Calculated properties

At the r²SCAN+U level, MnO$_4$Sn (Cmmm) shows a CBM effective mass of 0.55 m_e.
At the r²SCAN level, CeO$_8$PbSr$_4$ (P2/m) shows a CBM effective mass of 0.89 m_e.
According to r²SCAN, Gd$_2$O$_5$S$_2$Ti$_2$ (I4/mmm) has a CBM effective mass of 0.93 m_e.
At the r²SCAN level, CePrO2Te (I4mm) shows a CBM effective mass of 2.10 m_e.
According to r²SCAN, O$_4$Pa$_2$Se (R$\bar{3}$m) has a CBM effective mass of 5.00 m_e.
At the r²SCAN+rVV10 level, Na2HfBr6 (P-31m) shows a CBM effective mass of 3.70 m_e.
At the r²SCAN+D4 level, CsGaPH (P3m1) shows a CBM effective mass of 0.17 m_e.
According to HSE, SeTe$_2$Zn$_3$ (C222) ((001)-plane biaxial strain: +1.5%) has a CBM effective mass of 0.09 m_e.
According to LDA, GeSnO3 (R-3c) has a CBM effective mass of 1.05 m_e.
At the LDA level, AlGaNa$_2$S$_4$ (C2) shows a CBM effective mass of 0.42 m_e.
According to r²SCAN, CuO$_{12}$Pu$_3$Rb$_2$ (P$\bar{1}$) has a CBM effective mass of 2.90 m_e.
At the AM05 level, BiLiMg (R$\bar{3}$m) shows a CBM effective mass of 0.06 m_e.
At the r²SCAN level, TlGeF5 (C2/c) shows a CBM effective mass of 0.64 m_e.
According to r²SCAN+rVV10, K2SiO2(OH)2·5H2O (P21) has a CBM effective mass of 0.52 m_e.
According to r²SCAN+rVV10, C$_{26}$H$_{22}$Bi$_2$Br$_6$S$_4$ (P$\bar{1}$) has a CBM effective mass of 1.40 m_e.
According to GGA-PBEsol, In$_2$Mg$_3$O$_6$ (R3m) has a CBM effective mass of 0.29 m_e.
At the GGA-PBEsol level, SSr$_4$Te$_3$ (Pm$\bar{3}$m) shows a CBM effective mass of 0.34 m_e.
At the GGA-PBEsol level, AsCsLi$_4$NaP (Pmm2) shows a CBM effective mass of 0.26 m_e.
At the r²SCAN level, FeKNp$_2$S$_4$ (Cmcm) shows a CBM effective mass of 0.55 m_e.
At the r²SCAN+rVV10 level, Ba2ZnP2 (Cmc21) shows a CBM effective mass of 0.55 m_e.
At the r²SCAN level, GdRhTe (F$\bar{4}$3m) shows a CBM effective mass of 0.26 m_e.
According to GGA-PBEsol, Lu$_2$MoN$_6$W (R3) has a CBM effective mass of 0.54 m_e.
At the GGA-PBEsol level, Ge$_2$MnSSe$_2$ (Imm2) (remark: doubtful: the gap is so narrow that the bands may be inverted) shows a CBM effective mass of 0.16 m_e.
At the r²SCAN level, MgN$_2$Sn (I$\bar{4}$2d) shows a CBM effective mass of 0.18 m_e.